{"compound": "rock-salt lutetium monosulfide", "method": "PBE+D3", "cell volume V [Å³]": 151.9, "number of formula units Z": 4}
{"compound": "CaMnBr4", "space_group": "Fdd2", "method": "r2SCAN+U+rVV10", "cell volume V (Z = 8) [Å³]": 1399}
{"compound": "LaPtTe", "space_group": "Pnma", "method": "r2SCAN+rVV10", "cell volume V [Å³]": 313.1, "number of formula units Z": 4}
{"compound": "Cd2ZnS2Te", "space_group": "P3m1", "method": "PBEsol", "cell volume V (Z = 1) [Å³]": 154.2}
{"compound": "CSi3", "space_group": "P3m1", "method": "PET-MAD-S 1.6 (machine-learned potential)", "cell volume V (Z = 2) [Å³]": 116.5, "volume per atom [Å³]": 14.56}
{"compound": "Eu9MgB20O41S2", "space_group": "P6_3/m", "method": "r2SCAN, at 300 K with vibrations", "cell volume V [Å³]": 1501, "number of atoms in the cell": 146}
{"compound": "Na2AlBO4", "space_group": "I-4", "method": "LDA", "cell volume V (16 atoms) [Å³]": 160.3}
{"compound": "Sr2HfTe4", "space_group": "Pbam", "method": "PET-OMat-S (machine-learned potential)", "cell volume V (14 atoms) [Å³]": 499.0, "volume per atom [Å³]": 35.64}
{"compound": "Ti2MoGa2", "space_group": "P4/mbm", "method": "vdW-DF3-opt1", "cell volume V [Å³]": 153.7, "number of atoms in the cell": 10}
{"compound": "KNaCu2Te2", "space_group": "C2/m", "method": "PBEsol", "cell volume V [Å³]": 306.3, "number of atoms in the cell": 12, "volume per atom [Å³]": 25.52}
{"compound": "barium tetrafluorostannate (BaSnF4)", "space_group": "Amm2", "method": "SG4", "cell volume V (Z = 2) [Å³]": 225.1}
{"compound": "Ir2CuZn", "space_group": "C2/m", "method": "PBEsol", "cell volume V (Z = 2) [Å³]": 106.5}